Simulation summary

r2SCAN gives K2SrF4 (space group Pbam) a CBM effective mass of 0.60 m_0.
r2SCAN+rVV10 predicts that Ba2K4P4Sn (space group No. 9) has a CBM effective mass of 0.33 m_0.
TASK predicts that Al5As5InSb (space group No. 8) (remark: doubtful) has a CBM effective mass of 0.32 m_0.
PBEsol predicts that CdCs2O4Pb (space group No. 1) has a CBM effective mass of 0.34 m_0.
r2SCAN gives Rb2PtCl2F4 (space group I4/mmm) a CBM effective mass of 0.84 m_0.
r2SCAN+rVV10 predicts that CCl3F (space group No. 61) has a CBM effective mass of 3.50 m_0.
LAK gives Ca3Ga2O6 (space group No. 139) a CBM effective mass of 0.40 m_0.
r2SCAN+rVV10 predicts that MgRb6S4 (space group No. 186) has a CBM effective mass of 0.47 m_0.
r2SCAN+rVV10 gives Br17Nb6Rb3S (space group No. 15) a CBM effective mass of 2.50 m_0.
r2SCAN+rVV10 predicts that C8H4B2S6 (space group No. 14) has a CBM effective mass of 5.00 m_0.
r2SCAN gives KYTi2O6 (space group C2/c) a CBM effective mass of 5.90 m_0.
AM05 predicts that CsNbO3 (space group P4mm) (remark: doubtful) has a CBM effective mass of 0.48 m_0.
r2SCAN gives AsBaK (space group No. 216) a CBM effective mass of 0.25 m_0.
r2SCAN predicts that n = 2 Ruddlesden–Popper O7Sr3Ti2 has a CBM effective mass of 0.67 m_0.
r2SCAN+rVV10 predicts that C11H14N4O7 (space group No. 2) has a CBM effective mass of 17.00 m_0.
r2SCAN+U gives F6MoPbRb (space group No. 74) a CBM effective mass of 0.86 m_0.
PBEsol predicts that Pb3SnTi2O9 (space group Pm) (remark: doubtful) has a CBM effective mass of 3.22 m_0.
mBEEF predicts that GePb4S5 (space group No. 79) has a CBM effective mass of 0.27 m_0.
r2SCAN gives CsMoHP2O9 (space group P21/c) a CBM effective mass of 5.30 m_0.
r2SCAN predicts that BeP2Rb4 (space group No. 166) has a CBM effective mass of 0.32 m_0.
r2SCAN predicts that Cd5Se2Te4Zn (space group No. 156) has a CBM effective mass of 0.09 m_0.
HSE06 predicts that CdLi2STe (space group No. 156) (+1.5% biaxial strain in the (0001) plane) has a CBM effective mass of 0.18 m_0.
revTPSS predicts that SiI3At (space group Pmn21) (at 6 GPa) has a CBM effective mass of 0.42 m_0.
PBEsol predicts that HgTe6Zn5 (space group No. 156) has a CBM effective mass of 0.06 m_0.